First-principles data

Task: estimate the PBEsol result for the Mg-Lu-Sc compound Mg₃Lu₂Sc (space group P3̄m1, #164).
Answer: mass density 5.365 g cm⁻³, nearest-neighbor distance averaged over all atoms 3.134 Å, length of lattice vector a 5.144 Å, lattice constant c 6.319 Å, mean bond length at the Lu site for 8-fold coordination 3.157 Å and mean bond length at the Sc site for 8-fold coordination 3.146 Å